With DFT-r2SCAN, we obtain for trivanadium tetrasulfide in No. 176 (temperature: 600 K) a frequency at 50% cumulative lattice thermal conductivity for 100 nm grains of 74 cm⁻¹ and a frequency at 90% cumulative lattice thermal conductivity for 100 nm grains of 132 cm⁻¹.